Computed values

| formula | space group | case | theory | remark | result |
|---|---|---|---|---|---|
| Ir6Y3P5 | Pmmn | - | r²SCAN | - | 4d-projected electron count per Y site in the occupied bands 2.2; band center ε_4d − E_F of occupied Y states -3.39 eV; 5d-projected electron count per Ir site in the occupied bands 7.9; band center ε_5d − E_F of occupied Ir states -3.72 eV; 3p-projected electron count per P site in the occupied bands 3.5; band center ε_3p − E_F of occupied P states -5.48 eV |
| Cu3NiO6H6Br2 | R-3m | - | r²SCAN+U | - | ΔE to next VB (same spin) 0.01 eV |
| Bi5Ca8Te | I-4 | - | r²SCAN+rVV10 | - | Fermi-level DOS including spin-orbit effects 0.31 per eV per atom |
| strontium orthostannate | Pbam | 300 K | r²SCAN | - | κ_lat 9.0 W/mK; monoisotopic lattice thermal conductivity 9.1 W/mK; phonon thermal conductivity κ_ph in grains of size 100 nm 5.5 W/mK; phonon thermal diffusivity D_ph 3.9 mm²/s; volumetric heat capacity at constant volume 2.32 MJ/(m³ K); anharmonic phonon linewidth as a percentage of phonon frequency (weighted by heat capacity) 2.1 |
| CuCeS2 | P2_1/c | - | r²SCAN | - | effective density of states in the valence band at 300 K 2.7e+20 per cm³; ΔE to next VB (same spin) 0.00 eV; absolute energy difference between the majority- and minority-spin VBMs 0.79 eV |
| Fe2Mn4P3 | Amm2 | - | r²SCAN | - | average net Bader charge per Mn atom 0.61 e; average net Bader charge per Fe atom 0.54 e; average net Bader charge per P atom -1.17 e |
| SnZnCs2Te2Se2 | C2 | - | PBEsol | - | ΔH_f -0.71 eV/atom |
| CoCr4V5 | P4/mmm | - | r²SCAN | - | worst-axis resistivity scaling figure of merit ρ_0 × λ 16.3 ×10⁻¹⁶ Ω m²; spin polarization of the current -21 % |
| film of Pt(110) on YSF(10-10) | - | - | r²SCAN+rVV10 | this method failed a lab check: work of separation | work of separation 1.42 J/m2 |
| Fe7O20P4 | P-1 | - | r²SCAN+U shifted to the HSE06 gap | - | calculated absorption onset energy minus bandgap 0.00 eV; absorption threshold for vertical transitions at α = 10 μm⁻¹ 1.69 eV; photovoltaic efficiency limit of a 0.5 μm film from direct optical transitions 23.4 % |
| HgTi2Br4 | C2/m | neutral Br vacancy (site 2 of 2), 28-site supercell | TPSSh | - | net spin magnetisation per cell 1 Bohr magnetons; maximum spin magnetic moment on a single atom 0.552 Bohr magnetons |
| C14H15F6IrO | P-1 | - | r²SCAN+rVV10 | - | energy above hull (E_hull) 237 meV/atom; energy of cohesion 4.75 eV/atom; volumetric mass density 2.33 g/cc; spin-orbit-corrected formation energy per atom -0.463 eV/atom |
| MnBiS2Br | C2/m | - | r²SCAN | - | elastic stiffness constant C44 25.1 GPa; elastic stiffness constant C55 24.7 GPa; elastic stiffness constant C66 31.6 GPa; elastic stiffness constant C15 6.3 GPa; elastic stiffness constant C25 5.7 GPa; elastic stiffness constant C35 -1.4 GPa |
| Pd6Ce6P17 | I-43m | - | r²SCAN | - | interband ε_2 at 0.5 eV 14; interband ε_2 at 0.75 eV 9.1; interband ε_2 at 1 eV 8.7; interband ε_2 at 1.25 eV 8.7; interband ε_2 at 1.5 eV 13; interband ε_2 at 2 eV 15 |
| CaMgIn2 | Pnma | - | r²SCAN | - | electronic DOS at the Fermi energy 0.37 per eV per atom |
| In2PdCe | Cmcm | - | r²SCAN | - | mean Ce Bader volume 22.7 Å³; mean Pd Bader volume 23.2 Å³; mean In Bader volume 23.7 Å³ |